| crystal | symmetry | functional | result |
|---|---|---|---|
| TiP2O6F2 | P-3 | SevenNet-l3i5+D3(BJ) (machine-learned potential) | unit cell volume (Z = 1) 145.9 Å³ |
| rhombohedral CoNi2 | R-3m | DFT-r2SCAN | conventional cell volume (hexagonal axes, 9 atoms) 95.22 Å³ |